compound & symmetry & functional & result \\
\hline
Al$_9$Ir$_2$Y & I4$_1$/amd & r2SCAN meta-GGA & distance to the convex hull 78 meV atom⁻¹; cohesive energy per atom 4.82 eV/atom; total DOS at the Fermi energy 0.35 per eV per atom; Sommerfeld parameter γ from the bare DOS at E$_F$ 10.0 mJ/(mol K²); calculated density 6.07 g/cm^3; E$_{form}$ (SOC) -0.591 eV/atom \\
AgIn$_3$Ti$_4$ & I4/mmm & r2SCAN meta-GGA & distance to the convex hull 0.0 meV atom⁻¹; cohesive energy per atom 3.82 eV/atom; total DOS at the Fermi energy 0.35 per eV per atom; Sommerfeld parameter γ from the bare DOS at E$_F$ 6.64 mJ/(mol K²); calculated density 7.12 g/cm^3 \\
AgIn$_5$S$_8$ & F-43m & r2SCAN meta-GGA & C$_V$,m at 50 K 101 J/(mol K); C$_V$,m at 100 K 203 J/(mol K); C$_V$,m at 200 K 294 J/(mol K); C$_V$,m at 298 K 322 J/(mol K); C$_V$,m at 600 K 342 J/(mol K); C$_V$,m at 1000 K 347 J/(mol K) \\
CoCuPtS$_4$ & Imma & r2SCAN meta-GGA & C$_V$,m at 50 K 24.5 J/(mol K); C$_V$,m at 100 K 70.7 J/(mol K); C$_V$,m at 200 K 129.5 J/(mol K); C$_V$,m at 298 K 151.9 J/(mol K); C$_V$,m at 600 K 168.7 J/(mol K); C$_V$,m at 1000 K 172.2 J/(mol K) \\
CoFeZr$_2$ & P4/mmm & r2SCAN meta-GGA & distance to the convex hull 52 meV atom⁻¹; cohesive energy per atom 5.37 eV/atom; total DOS at the Fermi energy 0.52 per eV per atom; Sommerfeld parameter γ from the bare DOS at E$_F$ 4.88 mJ/(mol K²); calculated density 7.52 g/cm^3 \\
lithium niobite (LiNbO$_2$) & - & r2SCAN meta-GGA & density ρ at T = 300 K 5.66 g/cm^3; static bulk modulus B$_0$ 158 GPa; bulk modulus (0 K) 151 GPa; bulk modulus (300 K) 148 GPa; C$_p$(300 K) 76.0 J/(mol K); heat capacity per unit mass at 300 K 0.577 J g⁻¹ K⁻¹ \\
Co2PdSe4 & C2/m & PBEsol+DMFT & electronic specific-heat coefficient γ 13.321 mJ/(mol K²) \\
GeLa$_4$Ru$_4$Si$_3$ & I4mm & PBEsol+DMFT & electronic specific-heat coefficient γ 22.62 mJ/(mol K²) \\